{"compound": "CaLa2Y4 intermetallic", "space_group": "R-3m", "method": "r2SCAN meta-GGA", "number of electrons in occupied 5d states per La atom": 2.5, "band center ε_5d − EF of occupied La states [eV]": -1.02, "number of electrons in occupied 4f states per La atom": 0.1, "band center ε_4f − EF of occupied La states [eV]": -0.67, "number of electrons in occupied 4d states per Y atom": 2.0, "band center ε_4d − EF of occupied Y states [eV]": -0.90}
{"compound": "CuGa2AsSe2", "space_group": "I-4m2", "system": "Cu(Ga) defect, under the most favorable growth conditions for the defect", "method": "r2SCAN with HSE06 band edges", "remark": "further charges may be stable", "formation energy for EF in the middle of the band gap [eV]": 0.84}
{"compound": "YPd7Sn2", "space_group": "I4/mmm", "method": "r2SCAN meta-GGA", "C_abs/V of a small sphere in water (400–700 nm) [μm²/μm³]": 15, "C_abs/V of a small sphere in water (700–1350 nm) [μm²/μm³]": 6.2}
{"compound": "ZrPd6Zn intermetallic", "space_group": "P4/mmm", "method": "r2SCAN meta-GGA", "absorptive part ε2 of the interband dielectric function averaged from 800 to 2500 nm": 26}
{"compound": "I41/amd Sn(101) on R-3m RbLuO2(10-14), fit 3", "method": "r2SCAN+rVV10", "shortest distance across the interface [Å]": 2.24, "interfacial dipole energy [eV]": 2.69}
{"compound": "BaZrN2 (barium zirconium nitride)", "space_group": "P4/nmm", "method": "PET-OMat-S (machine-learned potential)", "mean atomic volume [A^3/atom]": 18.6}
{"compound": "Sr2FeO3 (strontium iron oxide)", "space_group": "Immm", "method": "r2SCAN+U", "Vzz(Sr) [×10²¹ V/m²]": 0.60, "EFG asymmetry parameter η at the Sr site": 0.86, "absolute value of eQV_zz/h at the strontium nucleus [MHz]": 4.45, "max. NQR freq. (Sr) [MHz]": 0.696, "Vzz(Fe) [×10²¹ V/m²]": 5.22, "EFG asymmetry parameter η at the Fe site": 0.17}
{"compound": "Sb(0001) [R-3m]/PbF2(111) [Fm-3m] contact, lattice match 2", "method": "r2SCAN+rVV10 with HSE06 band edges", "remark": "this method failed a lab check: a barrier's change between two metals on one substrate", "n-type Schottky barrier [eV]": 2.02, "p-type Schottky barrier [eV]": 3.41}
{"compound": "Co2PtAl4 intermetallic", "space_group": "R-3m", "method": "MACE-MPA-0 (machine-learned potential)", "single-crystal elastic constant C44 [GPa]": 81.06, "Poisson's ratio from the Hill-averaged bulk and shear moduli": 0.278, "isotropic aggregate VP [km/s]": 6.179, "transverse elastic wave velocity in the polycrystal [km/s]": 3.426, "Debye characteristic temperature from elastic data [K]": 476.8}
{"compound": "Pd2Cd intermetallic", "space_group": "R-3m", "method": "rev-vdW-DF2", "crystallographic density Dx [g/cc]": 11.02, "total DOS at the Fermi energy [per eV per atom]": 0.436}
{"compound": "Ag5IF4", "space_group": "C2/m", "method": "r2SCAN meta-GGA", "conduction-band density-of-states effective mass [m_e]": 0.27, "effective density of states in the conduction band at room temperature [per cm³]": 3.5e+18, "energy separation between the two lowest conduction bands [eV]": 2.00, "mh* [m_e]": 0.90, "valence band DOS mass [m_e]": 2.3, "VB effective density of states at room temperature [per cm³]": 8.6e+19}
{"compound": "InAl2BN4", "space_group": "P-42m", "system": "+1% isotropic strain within the (001) plane", "method": "optB88-vdW", "mean atomic volume [A^3/atom]": 10.5}
{"compound": "CeNiSi", "space_group": "I41md", "method": "r2SCAN meta-GGA", "magnetic moment [μB/atom]": 0.20}
{"compound": "Sr2CdAs2 (strontium cadmium arsenide)", "space_group": "Cmc2_1", "method": "r2SCAN+rVV10 and r2SCAN", "effective e33 along the optimum direction [C/m2]": 0.59, "maximum d33 over all directions [pC/N]": 18.2, "largest shear piezoelectric modulus d [pC/N]": 26.8, "magnitude of the hydrostatic piezoelectric coefficient dh [pC/N]": 4.2, "largest longitudinal open-circuit electric field per unit uniaxial stress [mV m/N]": 118, "largest squared thickness coupling factor [%]": 4.3}
{"compound": "Zn3TeS2", "space_group": "Cmc2_1", "method": "r2SCAN+rVV10", "crystallographic density Dx [g/cc]": 4.89, "decomposition energy ΔEd (compound minus competing phases) [meV per atom]": 35, "E_coh [eV per atom]": 3.08}
{"compound": "HfxZr1−xN (x = 0.5)", "space_group": "Fm-3m", "system": "disordered solid solution", "method": "r2SCAN meta-GGA", "mean nearest-neighbour Hf–N distance [Å]": 2.26, "mean nearest-neighbour Zr–N distance [Å]": 2.30}
{"compound": "silver", "system": "(111) plane strained biaxially by +1.5%, remaining dimensions unchanged", "method": "HSE06 hybrid DFT", "density of states within about 0.2 eV of the Fermi energy [states/eV per atom]": 0.243, "mean Fermi speed [10⁵ m/s]": 15.95, "strain-induced change in total energy [meV per atom]": 3.859, "half-trace of the in-plane stress tensor (compression negative) [GPa]": 2.353}
{"compound": "CuPdAl2O4", "space_group": "R-3m", "method": "r2SCAN meta-GGA", "bulk elastic modulus [GPa]": 198}
{"compound": "murchisite (Cr5S6)", "space_group": "P-31c", "method": "r2SCAN meta-GGA", "spontaneous magnetization [T]": 0.22, "spin polarisation P(EF) [%]": -13, "experiment": "saturation moment per atom = 0.05 μB (ordered NiAs type, maximum value, in ferrimagnetic state above 158 K)"}
{"compound": "ordered Cs0.5Li0.5Br", "space_group": "P4/nmm", "method": "r2SCAN+rVV10", "mean Cs Bader volume [Å^3]": 38.6, "mean Li Bader volume [Å^3]": 3.9, "mean Br Bader volume [Å^3]": 42.4}
{"compound": "TaPd3Pt4 intermetallic", "space_group": "I4/mmm", "method": "r2SCAN meta-GGA", "bare intraband plasma frequency ħω_p [eV]": 3.95, "minimum unscreened ħω_p over polarizations [eV]": 2.92, "plasmonic figure of merit −ε′/ε″ at 633 nm": 0.32, "solar-weighted absorptance of an optically thick sample [%]": 33, "light transmittance τv of a 10 nm layer [%]": 17, "bandwidth of hyperbolic dispersion [eV]": 0.00}
{"compound": "MgLa2HfO6 (magnesium lanthanum hafnium oxide)", "space_group": "R-3", "system": "constrained to the MgLa2GeO6 lattice", "method": "evGW0@PBEsol", "calculated minimum direct energy gap [eV]": 8.413}
{"compound": "C15H8FNO2", "space_group": "P-1", "method": "HSE06 hybrid DFT", "calculated energy gap [eV]": 3.20}
{"compound": "Li2CeMnCl8", "space_group": "P2/m", "method": "r2SCAN+U+rVV10", "E above hull [meV per atom]": 42, "crystallographic density Dx [g/cc]": 2.87}